ScMnFe (Imma) by r2SCAN meta-GGA => electric field gradient Vzz at Sc 0.84 ×10²¹ V/m², EFG asymmetry (Sc) 0.81, magnitude of the Sc quadrupole coupling constant 4.44 MHz, position of the highest-frequency peak in the scandium NQR spectrum 0.886 MHz, electric field gradient Vzz at Mn -2.95 ×10²¹ V/m², EFG asymmetry (Mn) 0.22